SrCu₄O₃ (space group Pmmm, no. 47)
functional: r²SCAN
E_form: -1.10 eV/atom

NaCuHf₂Se₅ (space group Cmcm, no. 63)
functional: r2SCAN+rVV10
E_form: -1.33 eV/atom

Ca2FeAlO5 (space group Pnma)
functional: r2SCAN+U
E_form: -2.91 eV/atom
lab value: Ca4Al2Fe2O10 (Ima2): formation enthalpy -5080 kJ/mol (298 K)

Li₃Co₃Ti₆O₁₆ (space group P2₁, no. 4)
functional: r²SCAN
E_form: -2.72 eV/atom